Computed values

formula, space group, functional, result
monoclinic C₃H₃NO₂S₂, P2₁/c, r²SCAN+rVV10, G 8.2 GPa; Young modulus 21.1 GPa; Poisson ratio 0.29; density 1.92 g/cm³; modulus of hydrostatic compression 15.3 GPa; elastic anisotropy (universal index) 4.7
monoclinic IrYNaO₄, P2₁/c, r²SCAN, G 47 GPa; Young modulus 125 GPa